Calculated properties

We ran MACE-MPA-0 (machine-learned potential) on YCuSi (P63/mmc, hexagonal) and found that its conventional cell volume (6 atoms) is 111.9 Å³ and its volume per atom is 18.66 Å³.

We ran SevenNet-0 (machine-learned potential) on Pb5Bi2O2 (P4/mmm) (remark: doubtful: it relaxed to a cell whose proportions differ from the given one's by over 8%) and found that its unit cell volume (9 atoms) is 260.0 Å³ and its volume per atom is 28.89 Å³.

When Na2CuAl3Se6 (C2/c, monoclinic) is calculated with DFT-r2SCAN, the volume of the conventional unit cell is 2285 Å³, the number of formula units Z is 8 and the volume per atom is 23.80 Å³.

When 2H-CuGaO2 is calculated with MACE-MPA-0 (machine-learned potential), the unit cell volume is 91.81 Å³ and the number of atoms in the cell is 8.

We ran PET-OMat-S (machine-learned potential) on NbLiCu4 (F-43m) and found that its unit cell volume (24 atoms) is 321.5 Å³ and its volume per atom is 13.39 Å³.

We ran DFT-HSE06 on Cd4ZnS4Se (Imm2, orthorhombic) and found that its unit-cell volume is 498.9 Å³ and its number of formula units Z is 2.

When Cs2Bi2Al2O7 (P-3m1, trigonal) is calculated with DFT-r2SCAN, the unit cell volume (Z = 1) is 260.9 Å³ and the volume per atom is 20.07 Å³.

When Ni2AuAg (Pmm2, orthorhombic) is calculated with SevenNet-0 (machine-learned potential), the volume of the unit cell (4 atoms) is 58.53 Å³.

When Y4As2Se3 (P-6m2, hexagonal) is calculated with DFT-r2SCAN, the unit cell volume (9 atoms) is 250.3 Å³.

When Zr6Pt16Al7 (Fm-3m, cubic) is calculated with DFT-r2SCAN, the volume of the conventional unit cell is 1885 Å³ and the number of atoms in the cell is 116.

When zeta-Ta4C3 (R-3m, rhombohedral) is calculated with DFT-r2SCAN, the unit-cell volume (hexagonal axes) is 257.8 Å³ and the number of formula units Z is 3.

We ran PET-MAD-S 1.6 (machine-learned potential) on Si4Ge3C (P-43m, cubic) and found that its cell volume V (8 atoms) is 143.8 Å³.

We ran r2SCAN+rVV10 on Ag2HgSnI6 (P1, triclinic) and found that its cell volume V is 367.7 Å³ and its number of atoms in the cell is 10.

When CaNi2P4 (Fddd, orthorhombic) is calculated with DFT-r2SCAN, the cell volume V (56 atoms) is 902.2 Å³.

We ran DFT-r2SCAN on RhPt5Cu2 (Pbam, orthorhombic) and found that its unit cell volume is 227.8 Å³, its number of formula units Z is 2 and its volume per atom is 14.24 Å³.

When Sc2NH2 (P-3m1, trigonal) is calculated with DFT-r2SCAN, the unit cell volume is 49.10 Å³ and the number of formula units Z is 1.